DFT results

At the r²SCAN+rVV10 level, monoclinic CaSb2 (P2_1/m) shows a Re ε_r at 633 nm wavelength of 3.2 and an optical dielectric constant (imaginary part, 633 nm) of 28.
According to r2SCAN meta-GGA, NiAs-type NbS has a Re ε_r at 633 nm wavelength of -5.7 and an optical dielectric constant (imaginary part, 633 nm) of 20.
According to r²SCAN+rVV10, TiMo2Te6 (C2/m) has a Re ε_r at 633 nm wavelength of 11 and an optical dielectric constant (imaginary part, 633 nm) of 9.8.
According to r2SCAN meta-GGA, Mg4NiPt2 (R-3m) has a Re ε_r at 633 nm wavelength of -8.2 and an optical dielectric constant (imaginary part, 633 nm) of 12.
According to r2SCAN meta-GGA, Sc2MgZr2 (P-3m1) has a Re ε_r at 633 nm wavelength of -3.8 and an optical dielectric constant (imaginary part, 633 nm) of 21.
According to r2SCAN meta-GGA, monoclinic Au5Cu2Pd5 (C2/m) has a Re ε_r at 633 nm wavelength of -8.6 and an optical dielectric constant (imaginary part, 633 nm) of 17.
According to r2SCAN meta-GGA, Sc2CuZn3 (Pmm2) has a Re ε_r at 633 nm wavelength of -9.1 and an optical dielectric constant (imaginary part, 633 nm) of 12.
At the r2SCAN meta-GGA level, tetragonal TiS (I4_1md) shows a Re ε_r at 633 nm wavelength of 2.1 and an optical dielectric constant (imaginary part, 633 nm) of 17.
At the r2SCAN meta-GGA level, TaNiRuPd (Pmmm) shows a Re ε_r at 633 nm wavelength of 7.1 and an optical dielectric constant (imaginary part, 633 nm) of 45.
At the r2SCAN meta-GGA level, tetragonal Sn2Cu2Ba (P4/nmm) shows a Re ε_r at 633 nm wavelength of -5.2 and an optical dielectric constant (imaginary part, 633 nm) of 9.2.
According to r2SCAN meta-GGA, trigonal SnV8Ta3 (P3m1) has a Re ε_r at 633 nm wavelength of 1.6 and an optical dielectric constant (imaginary part, 633 nm) of 30.
At the r2SCAN meta-GGA level, orthorhombic AlAu2Sr (Pnma) shows a Re ε_r at 633 nm wavelength of -6.2 and an optical dielectric constant (imaginary part, 633 nm) of 16.
At the r2SCAN meta-GGA level, monoclinic Ga4Zn2Hf3 (C2/m) shows a Re ε_r at 633 nm wavelength of 5.4 and an optical dielectric constant (imaginary part, 633 nm) of 21.
At the r2SCAN meta-GGA level, orthorhombic Ga2NiPr (Cmmm) shows a Re ε_r at 633 nm wavelength of -2.0 and an optical dielectric constant (imaginary part, 633 nm) of 13.
At the r2SCAN meta-GGA level, monoclinic GaZn4Ag (C2/m) shows a Re ε_r at 633 nm wavelength of -29 and an optical dielectric constant (imaginary part, 633 nm) of 28.
At the r2SCAN meta-GGA level, hexagonal InPtHo (P-62m) shows a Re ε_r at 633 nm wavelength of 4.7 and an optical dielectric constant (imaginary part, 633 nm) of 18.